| crystal | symmetry | functional | remark | total spin moment [μB/formula unit] |
|---|---|---|---|---|
| YbAuZn | P63/mmc | PBE | - | 0.00 |
| FeI3O9 | P6_3, hexagonal | PBEsol+U | not the ground state | 5.00 |
| CsF6V2 | Imma, orthorhombic | r2SCAN+U | - | 5.00 |
| CoFe | Imma, orthorhombic | PBE | - | 4.41 |
| barium monoferrite (BaFe2S4) | - | LDA+U | - | 0.00 |
| Ge4PtV2 | R-3m, rhombohedral | HSE06 | another spin order may be lower | 4.62 |
| MnMo2O4 | P2, monoclinic | r²SCAN | - | 0.00 |
| InMoO12P3 | R-3, rhombohedral | r²SCAN | - | 0.00 |
| Fe3Pd8 | C2/m | r²SCAN | - | 12.23 |
| GaMnPt2 | Fm-3m, cubic | PBEsol | another spin order may be lower | 4.06 |
| KSe6U2 | Immm, orthorhombic | PBEsol | doubtful: the k-mesh, or the interpolation on it, may be too coarse | 3.50 |
| Co8Ni4TaTi2W | Fmm2, orthorhombic | r²SCAN | another spin order may be lower | 4.43 |
| MnTi2O4 | Fd-3m | optB86b-vdW+U | another spin order may be lower | 3.00 |
| Co2Pd | Immm, orthorhombic | PBEsol | another spin order may be lower | 3.76 |
| Pt7Ni | Fm-3m | r2SCAN+SOC | doubtful; other calculations of this phase find no net moment | 2.59 |
| La3YNi2 | C2/m | r²SCAN | - | 0.37 |
| Co3Mn | P6_3/mmc, hexagonal | r²SCAN | - | 8.77 |
| B4Bi3Br5 | P1, triclinic | r2SCAN+rVV10 | - | 0.00 |
| CoRuTa4 | P4/mmm, tetragonal | AM05 | - | 0.21 |
| NiRh2Ir8 | C2/m | r²SCAN | - | 0.00 |
| YBiO3 | R3c | r²SCAN | - | 0.00 |
| CoRhRuV | Pmmm, orthorhombic | r²SCAN | - | 0.00 |
| FLaO2V | Pnma, orthorhombic | r2SCAN+U | - | 0.00 |
| AgMg8Ni15O24 | Cm, monoclinic | r2SCAN+U | the magnetic order is undecided | 1.00 |